We ran r²SCAN+U on F<sub>5</sub>NiPdRb [Amm2] and found that its cell volume is 225.6 Å³ and its number of formula units Z is 2.